| compound | space group | system | functional | remark | result |
|---|---|---|---|---|---|
| NbAs2 | C2/m | holes | r²SCAN + spin-orbit coupling | The undoped crystal's own electrons and holes change the coefficient by 10 μV/K or more up to 10²⁰ per cm³ at 300 K, up to 10²¹ at 600 K and up to 10²¹ at 900 K, and the second set's often at heavier doping and lower temperature too. Those values, of which some even have their sign reversed, hang on the overlap, and on giving electrons and holes the same relaxation time. r2SCAN can close a real gap. HSE06 gives these bands no gap | maximum power factor divided by relaxation time at room temperature 7.2 ×10¹⁰ W/(m K² s); maximum power factor divided by relaxation time at 600 K 20 ×10¹⁰ W/(m K² s); maximum power factor divided by relaxation time at 900 K 26 ×10¹⁰ W/(m K² s) |
| ZnVAsO6 | No. 163 | hole transport | r²SCAN + spin-orbit coupling | - | maximum power factor divided by relaxation time at room temperature 29 ×10¹⁰ W/(m K² s); maximum power factor divided by relaxation time at 600 K 37 ×10¹⁰ W/(m K² s); maximum power factor divided by relaxation time at 900 K 39 ×10¹⁰ W/(m K² s) |
| In3AsP2 | No. 9 | hole transport | r²SCAN + spin-orbit coupling | The undoped crystal's own electrons and holes change the coefficient by 10 μV/K or more up to 10¹⁸ per cm³ at 900 K, and the second set's often at heavier doping and lower temperature too. Those values hang on the gap, and on giving electrons and holes the same relaxation time. r2SCAN usually makes a gap too narrow. HSE06 gives these bands a gap of 1.02 eV | peak relaxation-time-normalized power factor at room temperature with S at least 100 μV K⁻¹ in absolute value 9.4 ×10¹⁰ W/(m K² s) |
| Mg2HgZnS4 | No. 121 | hole transport | HSE06 + spin-orbit coupling | - | maximum power factor divided by relaxation time at room temperature 20 ×10¹⁰ W/(m K² s); maximum power factor divided by relaxation time at 600 K 53 ×10¹⁰ W/(m K² s); maximum power factor divided by relaxation time at 900 K 77 ×10¹⁰ W/(m K² s) |
| Rb2NaRhF6 | No. 225 | n-type carriers | HSE06 + spin-orbit coupling | - | maximum power factor divided by relaxation time at room temperature 14 ×10¹⁰ W/(m K² s); maximum power factor divided by relaxation time at 600 K 23 ×10¹⁰ W/(m K² s); maximum power factor divided by relaxation time at 900 K 24 ×10¹⁰ W/(m K² s) |
| ZrSnS3 | No. 62 | n-type carriers | r²SCAN + spin-orbit coupling | The undoped crystal's own electrons and holes change the coefficient by 10 μV/K or more up to 10¹⁸ per cm³ at 900 K, and the second set's often at heavier doping and lower temperature too. Those values hang on the gap, and on giving electrons and holes the same relaxation time. r2SCAN usually makes a gap too narrow. HSE06 gives these bands a gap of 1.52 eV | maximum power factor divided by relaxation time at room temperature 14 ×10¹⁰ W/(m K² s); maximum power factor divided by relaxation time at 600 K 27 ×10¹⁰ W/(m K² s); maximum power factor divided by relaxation time at 900 K 40 ×10¹⁰ W/(m K² s) |
| warwickite MgScO(BO3) | - | hole transport | r²SCAN + spin-orbit coupling | - | maximum power factor divided by relaxation time at room temperature 10 ×10¹⁰ W/(m K² s); maximum power factor divided by relaxation time at 600 K 14 ×10¹⁰ W/(m K² s); maximum power factor divided by relaxation time at 900 K 14 ×10¹⁰ W/(m K² s) |
| AgAlSnSe4 | No. 82 | n-type carriers | HSE06 + spin-orbit coupling | - | peak relaxation-time-normalized power factor at room temperature with S at least 100 μV K⁻¹ in absolute value 1.9 ×10¹⁰ W/(m K² s); peak relaxation-time-normalized power factor at 600 K with S at least 100 μV K⁻¹ in absolute value 5.2 ×10¹⁰ W/(m K² s); peak relaxation-time-normalized power factor at 900 K with S at least 100 μV K⁻¹ in absolute value 20 ×10¹⁰ W/(m K² s) |
| potassium hydrogen phosphoramidate (KPO3NH3) | No. 14 | n-type carriers | r²SCAN + spin-orbit coupling | - | maximum power factor divided by relaxation time at room temperature 3.1 ×10¹⁰ W/(m K² s); maximum power factor divided by relaxation time at 600 K 8.7 ×10¹⁰ W/(m K² s); maximum power factor divided by relaxation time at 900 K 16 ×10¹⁰ W/(m K² s) |
| InGaS3 | No. 36 | n-type carriers | r²SCAN + spin-orbit coupling | - | maximum power factor divided by relaxation time at room temperature 7.7 ×10¹⁰ W/(m K² s); maximum power factor divided by relaxation time at 600 K 21 ×10¹⁰ W/(m K² s); maximum power factor divided by relaxation time at 900 K 36 ×10¹⁰ W/(m K² s) |
| Ba2La(CO3)3F | No. 11 | n-type carriers | r²SCAN + spin-orbit coupling | The electrons are so heavy that they may hop rather than move in bands, which the calculation assumes | maximum power factor divided by relaxation time at room temperature 0.65 ×10¹⁰ W/(m K² s); maximum power factor divided by relaxation time at 600 K 0.45 ×10¹⁰ W/(m K² s); maximum power factor divided by relaxation time at 900 K 0.39 ×10¹⁰ W/(m K² s) |
| BaCu2F8 | No. 5 | hole transport | HSE06 + spin-orbit coupling | The holes are so heavy that they may hop rather than move in bands, which the calculation assumes | maximum power factor divided by relaxation time at room temperature 10 ×10¹⁰ W/(m K² s); maximum power factor divided by relaxation time at 600 K 15 ×10¹⁰ W/(m K² s); maximum power factor divided by relaxation time at 900 K 15 ×10¹⁰ W/(m K² s) |
| La5B4N9 | No. 57 | hole transport | HSE06 | - | maximum power factor divided by relaxation time at room temperature 4.8 ×10¹⁰ W/(m K² s); maximum power factor divided by relaxation time at 600 K 8.4 ×10¹⁰ W/(m K² s); maximum power factor divided by relaxation time at 900 K 9.4 ×10¹⁰ W/(m K² s) |
| HgAu2F8 | P4/mcc | electrons | HSE06 + spin-orbit coupling | - | maximum power factor divided by relaxation time at 600 K 14 ×10¹⁰ W/(m K² s); maximum power factor divided by relaxation time at 900 K 21 ×10¹⁰ W/(m K² s) |
| GeTeSe | No. 71 | hole transport | r²SCAN + spin-orbit coupling | The undoped crystal's own electrons and holes change the coefficient by 10 μV/K or more up to 10²¹ per cm³ at 300 K, up to 10²¹ at 600 K and up to 10²¹ at 900 K, and the second set's often at heavier doping and lower temperature too. Those values hang on the overlap, and on giving electrons and holes the same relaxation time. r2SCAN can close a real gap | maximum power factor divided by relaxation time at room temperature 1.1 ×10¹⁰ W/(m K² s); maximum power factor divided by relaxation time at 600 K 3.6 ×10¹⁰ W/(m K² s); maximum power factor divided by relaxation time at 900 K 6.7 ×10¹⁰ W/(m K² s) |
| Ge2TeS | No. 11 | n-type carriers | HSE06 + spin-orbit coupling | - | peak relaxation-time-normalized power factor at room temperature with S at least 100 μV K⁻¹ in absolute value 8.8 ×10¹⁰ W/(m K² s) |
| Na2UF8 | No. 139 | n-type carriers | r²SCAN + spin-orbit coupling | The electrons are so heavy that they may hop rather than move in bands, which the calculation assumes | maximum power factor divided by relaxation time at room temperature 1.8 ×10¹⁰ W/(m K² s); maximum power factor divided by relaxation time at 600 K 1.1 ×10¹⁰ W/(m K² s); maximum power factor divided by relaxation time at 900 K 0.80 ×10¹⁰ W/(m K² s) |
| orthorhombic silicon monophosphide | - | hole transport | r²SCAN + spin-orbit coupling | - | maximum power factor divided by relaxation time at room temperature 5.9 ×10¹⁰ W/(m K² s); maximum power factor divided by relaxation time at 600 K 14 ×10¹⁰ W/(m K² s); maximum power factor divided by relaxation time at 900 K 20 ×10¹⁰ W/(m K² s) |
| BaZnPF | No. 129 | hole transport | r²SCAN + spin-orbit coupling | The undoped crystal's own electrons and holes change the coefficient by 10 μV/K or more up to 10¹⁸ per cm³ at 600 K and up to 10¹⁹ at 900 K, and the second set's often at heavier doping and lower temperature too. Those values hang on the gap, and on giving electrons and holes the same relaxation time. r2SCAN usually makes a gap too narrow. HSE06 gives these bands a gap of 1.19 eV | maximum power factor divided by relaxation time at room temperature 18 ×10¹⁰ W/(m K² s); maximum power factor divided by relaxation time at 600 K 37 ×10¹⁰ W/(m K² s); maximum power factor divided by relaxation time at 900 K 51 ×10¹⁰ W/(m K² s) |
| Zn2GeS4 | No. 121 | n-type carriers | r²SCAN + spin-orbit coupling | - | peak relaxation-time-normalized power factor at room temperature with S at least 100 μV K⁻¹ in absolute value 11 ×10¹⁰ W/(m K² s) |
| α-elemental tin | No. 227 | n-type carriers | r²SCAN + spin-orbit coupling | The undoped crystal's own electrons and holes change the coefficient by 10 μV/K or more up to 10¹⁹ per cm³ at 300 K, up to 10²⁰ at 600 K and up to 10²⁰ at 900 K, and the second set's often at heavier doping and lower temperature too. Those values hang on the overlap, and on giving electrons and holes the same relaxation time. r2SCAN can close a real gap. HSE06 gives these bands no gap | maximum power factor divided by relaxation time at room temperature 10 ×10¹⁰ W/(m K² s); maximum power factor divided by relaxation time at 600 K 33 ×10¹⁰ W/(m K² s); maximum power factor divided by relaxation time at 900 K 63 ×10¹⁰ W/(m K² s) |
| NaZnSiO3(OH) | No. 19 | hole transport | HSE06 + spin-orbit coupling | - | maximum power factor divided by relaxation time at room temperature 16 ×10¹⁰ W/(m K² s); maximum power factor divided by relaxation time at 600 K 24 ×10¹⁰ W/(m K² s) |
| CaB4O6F2 | P-1 | holes | r²SCAN + spin-orbit coupling | The holes are so heavy that they may hop rather than move in bands, which the calculation assumes | maximum power factor divided by relaxation time at room temperature 8.6 ×10¹⁰ W/(m K² s); maximum power factor divided by relaxation time at 600 K 6.9 ×10¹⁰ W/(m K² s); maximum power factor divided by relaxation time at 900 K 5.3 ×10¹⁰ W/(m K² s) |
| Zr2TiNi3PdAs4 | No. 6 | hole transport | r²SCAN + spin-orbit coupling | The undoped crystal's own electrons and holes change the coefficient by 10 μV/K or more up to 10²⁰ per cm³ at 300 K, up to 10²¹ at 600 K and up to 10²¹ at 900 K, and the second set's often at heavier doping and lower temperature too. Those values, of which some even have their sign reversed, hang on the overlap, and on giving electrons and holes the same relaxation time. r2SCAN can close a real gap. HSE06 gives these bands no gap | maximum power factor divided by relaxation time at room temperature 3.1 ×10¹⁰ W/(m K² s); maximum power factor divided by relaxation time at 600 K 2.5 ×10¹⁰ W/(m K² s); maximum power factor divided by relaxation time at 900 K 0.70 ×10¹⁰ W/(m K² s) |
| AgHgSbSe2 | P21/m | electrons | HSE06 + spin-orbit coupling | - | maximum power factor divided by relaxation time at room temperature 56 ×10¹⁰ W/(m K² s); maximum power factor divided by relaxation time at 600 K 94 ×10¹⁰ W/(m K² s); maximum power factor divided by relaxation time at 900 K 120 ×10¹⁰ W/(m K² s) |
| BaCuScSe3 | No. 63 | n-type carriers | HSE06 + spin-orbit coupling | - | maximum power factor divided by relaxation time at room temperature 3.8 ×10¹⁰ W/(m K² s); maximum power factor divided by relaxation time at 600 K 10 ×10¹⁰ W/(m K² s); maximum power factor divided by relaxation time at 900 K 19 ×10¹⁰ W/(m K² s) |
| barium fluorotitanate (BaTiF6) | No. 166 | hole transport | HSE06 + spin-orbit coupling | - | maximum power factor divided by relaxation time at room temperature 9.6 ×10¹⁰ W/(m K² s); maximum power factor divided by relaxation time at 600 K 22 ×10¹⁰ W/(m K² s); maximum power factor divided by relaxation time at 900 K 29 ×10¹⁰ W/(m K² s) |
| CaAlSiH | No. 156 | hole transport | r²SCAN + spin-orbit coupling | The undoped crystal's own electrons and holes change the coefficient by 10 μV/K or more up to 10¹⁸ per cm³ at 600 K and up to 10¹⁹ at 900 K, and the second set's often at heavier doping and lower temperature too. Those values, of which some even have their sign reversed, hang on the gap, and on giving electrons and holes the same relaxation time. r2SCAN usually makes a gap too narrow. HSE06 gives these bands a gap of 0.89 eV | maximum power factor divided by relaxation time at room temperature 5.4 ×10¹⁰ W/(m K² s); maximum power factor divided by relaxation time at 600 K 21 ×10¹⁰ W/(m K² s); maximum power factor divided by relaxation time at 900 K 47 ×10¹⁰ W/(m K² s) |
| Hg2CdTe2Se | No. 36 | n-type carriers | HSE06 + spin-orbit coupling | - | maximum power factor divided by relaxation time at room temperature 0.63 ×10¹⁰ W/(m K² s); maximum power factor divided by relaxation time at 600 K 1.9 ×10¹⁰ W/(m K² s); maximum power factor divided by relaxation time at 900 K 3.7 ×10¹⁰ W/(m K² s) |
| TlAgI2 | I4/mcm | holes | HSE06 + spin-orbit coupling | - | maximum power factor divided by relaxation time at room temperature 6.8 ×10¹⁰ W/(m K² s); maximum power factor divided by relaxation time at 600 K 16 ×10¹⁰ W/(m K² s); maximum power factor divided by relaxation time at 900 K 25 ×10¹⁰ W/(m K² s) |
| Ca4AsNSe | No. 107 | hole transport | r²SCAN + spin-orbit coupling | - | maximum power factor divided by relaxation time at room temperature 5.6 ×10¹⁰ W/(m K² s); maximum power factor divided by relaxation time at 600 K 17 ×10¹⁰ W/(m K² s); maximum power factor divided by relaxation time at 900 K 31 ×10¹⁰ W/(m K² s) |
| BaSr4S5 | No. 71 | hole transport | HSE06 + spin-orbit coupling | - | peak relaxation-time-normalized power factor at room temperature with S at least 100 μV K⁻¹ in absolute value 16 ×10¹⁰ W/(m K² s) |